First-principles data

strained cells' levels (r2SCAN, without spin-orbit coupling) gives monoclinic AlCdCuTe<sub>3</sub> (Cm, #8) a holes' deformation potential of 2.0 eV.
r²SCAN gives substitutional arsenic on the sulfur site in tetragonal Hg<sub>3</sub>STe<sub>2</sub> (I-4m2, #119) (1 in 5) (remark: doubtful) a net spin moment of the cell of 0.499 μB and a largest spin moment on one atom of 0.083 μB.
r²SCAN predicts that Ba3MgPa2O9 (P-3m1) has an electron density of states mass of 16 m_e, an effective density of conduction states at 300 K of 1.6e+21 per cm³, a distance to the next conduction band of 0.00 eV, a hole mass of 2.2 m_e, a hole density of states mass of 4.1 m_e and an effective density of valence states at 300 K of 2.1e+20 per cm³.
r²SCAN gives monoclinic KCs<sub>5</sub>F<sub>6</sub> (C2/m, #12) a volume of 26 Å³/atom.
HSE06 + SOC gives p-type carriers in tetragonal Sn<sub>3</sub>Mg<sub>5</sub>K<sub>2</sub> (I4/mmm, #139) a highest power factor over relaxation time (300 K) of 6.6 ×10¹⁰ W/(m K² s), a highest power factor over relaxation time (600 K) of 5.4 ×10¹⁰ W/(m K² s) and a highest power factor over relaxation time (900 K) of 7.0 ×10¹⁰ W/(m K² s).
r2SCAN+U gives cubic InNiTl<sub>2</sub>F<sub>6</sub> (Fm-3m, #225) a mean electron effective mass of 1.30 m_e.
HSE06 gives triclinic Na<sub>4</sub>Ge<sub>2</sub>Se<sub>5</sub>(100) (P-1, #2) (outermost layer half a plane of Na, subsurface Se and Na, from the bulk band edges) a surface electron affinity of 2.6 eV.
r²SCAN predicts that tetragonal Zr<sub>5</sub>Mg<sub>4</sub> (I4/mmm, #139) has a formation energy of 0.0 eV/atom.
r2SCAN+rVV10 with HSE06 band edges predicts that Ni(001)/brookite-structured TiO<sub>2</sub>(110) has an electron barrier of 0.45 eV. Experiment gives Ni on TiO2 (rutile) a Schottky barrier for electrons of 1.1 eV (film, 298 K, effective barrier, thermally grown oxide on Ti, current-voltage).
r²SCAN predicts that orthorhombic K<sub>2</sub>PbCuN<sub>6</sub>O<sub>12</sub> (Fmmm, #69) has a rms displacement at 298 K (K, a) of 0.209 Å, a rms displacement at 298 K (K, b) of 0.205 Å, a rms displacement at 298 K (K, c) of 0.236 Å, a rms displacement at 298 K (Pb, a) of 0.112 Å, a rms displacement at 298 K (Pb, b) of 0.112 Å and a rms displacement at 298 K (Pb, c) of 0.117 Å.
r²SCAN predicts that D019 AlLa<sub>3</sub> has a nearest neighbours (La–La) of 3.28 Å and a nearest neighbours (La–Al) of 3.31 Å.
r2SCAN+U+rVV10 predicts that tetragonal SnCrRb<sub>2</sub>Br<sub>6</sub> (I4/mmm, #139) has a quadrupole coupling size (Cr) of 22.8 MHz, a highest NQR line (Cr) of 11.4 MHz, a field gradient Vzz (Sn) of 4.74 ×10²¹ V/m² and a field gradient's asymmetry (Sn) of 0.00.
r2SCAN+rVV10 with HSE06 band edges predicts that the Ba<sub>2</sub>Bi<sub>2</sub>O<sub>5</sub>(100) (P2<sub>1</sub>/c)/NaLuS<sub>2</sub>(10-14) (R-3m) heterojunction has a valence offset (film less substrate) of -0.522 eV and a conduction offset (film less substrate) of -1.04 eV.
r2SCAN+rVV10 predicts that a neutral Bi vacancy in BiSbTe3 (P2/m) (Bi-rich) has a unrelaxed formation energy of 1.99 eV.
PBEsol gives orthorhombic MnTi<sub>3</sub> (Immm, #71) a lowest optical phonon at the zone centre (negative if imaginary) of 92.95 cm⁻¹.
r²SCAN gives tetragonal Zn<sub>7</sub>Ir<sub>2</sub>Ba<sub>3</sub> (I4/mmm, #139) a colour CIELAB (L*) of 63, a colour CIELAB (a*) of -2, a colour CIELAB (b*) of 0.00 and a colour CIELAB (C*) of 2.
r²SCAN gives triclinic K<sub>2</sub>H<sub>7</sub>P<sub>3</sub>O<sub>9</sub> (P-1, #2) a formation energy of -1.6 eV/atom.
r2SCAN+rVV10 predicts that orthorhombic ordered Cs<sub>0.8</sub>Rb<sub>0.2</sub>I (Immm, #71) has an energy above hull of 36 meV/atom, a cohesive energy of 2.87 eV/atom, a density of 3.78 g/cm³ and a formation energy with spin-orbit coupling of -1.735 eV/atom.
r²SCAN predicts that orthorhombic RhFeCr<sub>2</sub>N (Pmm2, #25) has a bulk modulus of 170 GPa.
r2SCAN+U predicts that orthorhombic FeSO<sub>4</sub>·2H<sub>2</sub>O (Pccn, #56) has an energy above hull of 21 meV/atom and a density of 2.80 g/cm³.
r²SCAN gives tetragonal Y<sub>2</sub>La<sub>2</sub>Si<sub>2</sub>O (I4/mmm, #139) a field gradient Vzz (La) of 3.99 ×10²¹ V/m², a field gradient's asymmetry (La) of 0.00, a quadrupole coupling size (La) of 19.9 MHz, a highest NQR line (La) of 4.26 MHz, a field gradient Vzz (Y) of -7.84 ×10²¹ V/m² and a field gradient's asymmetry (Y) of 0.25.
r2SCAN with HSE06 band edges gives Fe on Zn's site in SrZnPF (P4/nmm) a unpaired electrons (charge +1) of 5, a unpaired electrons (charge 0) of 4 and a unpaired electrons (charge -1) of 3.
PBEsol predicts that rhombohedral CrRbS<sub>2</sub> (R3m, #160) (+1% biaxial strain in the (10-10) plane) has a net magnetic moment of 0.8 μB/atom.
r²SCAN gives fluorite-type FeSi<sub>2</sub> a lowest optical phonon at the zone centre (negative if imaginary) of 308.8 cm⁻¹.